r²SCAN predicts that Al4 As1 Fe9 La6 (001) (space group I4/mcm) has a r2SCAN molecular adsorption energy of N$_{2}$ of -3.91 eV. r²SCAN gives B3 Cr1 Ti1 (space group Cmcm) a main component V$_{zz}$ of the EFG tensor at Ti of 1.35 ×10²¹ V/m², a quadrupole asymmetry parameter for titanium of 0.86, a magnitude of the Ti quadrupole coupling constant of 8.09 MHz, a maximum titanium nuclear quadrupole resonance (NQR) frequency of 1.60 MHz, a main component V$_{zz}$ of the EFG tensor at Cr of -2.67 ×10²¹ V/m² and a quadrupole asymmetry parameter for chromium of 0.43. r²SCAN+rVV10 predicts that Mg1 S6 Ti3 (space group P-3m1) has an atomic volume of 18 A^3/atom. r²SCAN+U+rVV10 predicts that NiSn2O5 (space group P63/mmc) has a magnetization M of 0.0 μB/atom. HSE06 predicts that Bi6 Co1 O16 S2 (space group C2) has a size of the largest magnetic moment inside any cobalt atomic sphere of 2.52 μ_B. r²SCAN+rVV10 predicts that a 2D slab of Re1 S4 Sn1 (space group Pmma) (1 layer) has a cleavage energy E$_{cl}$ of 0.9 J/m². HSE06 gives O4 Sr2 Th1 (space group Pbam) a calculated E$_{g}$^dir of 4.99 eV. HSE06 predicts that a F-on-S substitution in In1 S2 Sc1 (space group R-3m) has an E(+/0) - E$_{VBM}$ of 0.83 eV and an E$_{CBM}$ - E(+/0) of 0.00 eV. r²SCAN predicts that Tm6UO12 (space group R-3) has a shear modulus of 66.3 GPa, a tensile modulus of 175 GPa, a Poisson's ratio of 0.32, a ρ$_{calc}$ of 9.44 g/cm^3, an inverse volume compressibility of 158 GPa and an elastic anisotropy (universal index) of 0.68. r²SCAN gives a S-on-O substitution in Hf$_{16.67}$Si$_{16.67}$O$_{66.67}$ glass (mean over sites) (remark: the same calculation in HSE06 failed its lab check; a learned potential made the glass) an E(2+/+) - E$_{VBM}$ of 1.47 eV, an E(+/0) - E$_{VBM}$ of 0.58 eV, an E(0/−) - E$_{VBM}$ of 4.66 eV and an E(2+/0) - E$_{VBM}$ of 1.03 eV. PET-OMat-S+D3(BJ) (machine-learned potential) predicts that RbCdP (space group P4/nmm) has a lowest optical-branch frequency at the BZ center (negative for an imaginary mode) of 73.06 cm⁻¹, an average κ$_{L}$ at 300 K of 2.760 W/m-K, a phonon thermal conductivity κ$_{ph}$ in the plane normal to c at 300 K of 3.420 W/m-K, a phonon thermal conductivity along the c-axis at 300 K of 1.441 W/m-K and a directionally averaged lattice thermal conductivity at 300 K without isotope scattering of 2.803 W/m-K. r²SCAN gives F2 Ge2 O3 (space group P-1) a largest phonon frequency in the Brillouin zone of 966 cm⁻¹, a frequency of the uppermost LO branch as q → 0 of 966 cm⁻¹, an average phonon frequency of 406 cm⁻¹, a Θ$_{D}$ from the first moment of the phonon DOS of 779 K, a largest phonon band gap of 76 cm⁻¹ and a zero-point vibrational energy of 75.5 meV atom⁻¹.